First-principles data

HSE12 predicts that neutral Pt on the S site in a sheet of PtS₂ (36-atom cell) (remark: doubtful) has an electron affinity of 4.1 eV.

DFT-LDA gives an atomically thin sheet of PtHfSe₂Te₂ (remark: doubtful) an electron affinity of 4.9 eV.

r²SCAN+rVV10 gives the (0001) face of ScSb₃Te₆ (R3̄m) (Te-terminated, with 3 Te beneath, from the bulk band edges) a surface electron affinity of 4.5 eV.

HSE06 hybrid DFT gives the (100) face of ZrCa₆Se₈ (Fm3̄m) (Ca₂ZrSe₄-terminated, with Se beneath, from the bulk band edges) a surface electron affinity of 3.2 eV.

r²SCAN+rVV10 gives the (011) face of Al₂Ba₃As₄ (Pnma) (Ba-terminated, with As beneath, from the bulk band edges) a surface electron affinity of 1.5 eV.

HSE06 hybrid DFT predicts that the (111) face of HfRu₂Si (Fm3̄m) (terminated by a half layer of Hf, with Ru beneath, from the bulk band edges) has a surface electron affinity of 2.0 eV.

r²SCAN+rVV10 gives the (102) face of ZnCdMg₂Se₄ (I4̄2m) (ZnCdMg2Se4-terminated, with ZnCdMg2Se4 beneath, from the bulk band edges) a surface electron affinity of 4.1 eV.

HSE06 hybrid DFT predicts that the (100) face of Bi₃AsSe₃ (P2₁/m) (Se-terminated, with Bi beneath, from the bulk band edges) has a surface electron affinity of 4.5 eV.

r2SCAN meta-GGA gives the (110) face of inverse spinel SnZn₂O₄ (Imma) (terminated by a half layer of Zn, with ZnSnO₄ beneath, from the bulk band edges) a surface electron affinity of 4.5 eV. When SnZn2O4 (Fd-3m) is measured, the surface electron affinity is 4.1 eV.

HSE06 hybrid DFT gives the (30-1) surface of Mg2TeSe (Cm) (ending in Mg over Mg2Te2Se2, from the bulk band edges) a surface electron affinity of 3.3 eV.

r2SCAN meta-GGA gives the (010) surface of Ca3Al2N4 (P21/c) (ending in N over CaAl, from the bulk band edges) a surface electron affinity of 0.6 eV.

DFT (PBEsol) gives a sheet of Sn2O3 an electron affinity of 3.5 eV.

DFT-LDA predicts that the (110) face of half-Heusler RhTiSb (8.6 Å film) has a surface electron affinity of 4.4 eV.

HSE06 hybrid DFT predicts that the (001) face of VMgY₂O₆ (P2₁/c) (Y₂O₂-terminated, with 2 O beneath, from the bulk band edges) has a surface electron affinity of 1.4 eV.

HSE06 hybrid DFT predicts that the (010) face of C₄H₆MnO₆ (P2₁2₁2₁) (H-terminated, with HO, O, H (out of C₂H), a half layer of H, 2 C (out of C₂H) and O beneath, from the bulk band edges) has a surface electron affinity of 1.8 eV.

r2SCAN meta-GGA gives the (112̄0) face of InAgS₂ (R3̄m) (InAgS2-terminated, with InAgS2 beneath, from the bulk band edges) a surface electron affinity of 5.2 eV.

r2SCAN meta-GGA predicts that the (100) face of CdSbS₂Br (C2/m) (Sb-terminated, with S beneath, from the bulk band edges) has a surface electron affinity of 3.7 eV.

SOGGA gives the (100) face of CsO₃ (P2₁/c) (11.6 Å film) a surface electron affinity of 3.4 eV.

optB86b-vdW gives an atomically thin sheet of ZnSn₂O₃ (Pmmn) (2 layers) a surface electron affinity of 3.1 eV.

r2SCAN meta-GGA predicts that the (130) face of MnY₂S₄ (Cmc2₁) (S-terminated, with Y and S beneath, from the bulk band edges) has a surface electron affinity of 3.6 eV.

HSE06 hybrid DFT gives the (101) face of SnZrS₃ (Pnma) (Sn-terminated, with S and S beneath, from the bulk band edges) a surface electron affinity of 3.8 eV.

DFT (PBEsol) gives a (010)-cut slab of Al₂GaN₃ (about 14 Å thick ({110} on the underlying cubic axes), with In for the outermost Al) an electron affinity of 3.9 eV.

HSE06 hybrid DFT gives the (11̄0) face of C₂₀H₂₆O₁₆Zn₂ (P1̄) (terminated by HO (out of CH₃O₂), with H₃O beneath, from the bulk band edges) a surface electron affinity of 2.5 eV.

r²SCAN+rVV10 predicts that the (100) face of ZnBa₂Se₃ (Pnma) (Ba-terminated, with Se, a half layer of Ba, Se, Zn and Se beneath, from the bulk band edges) has a surface electron affinity of 0.9 eV.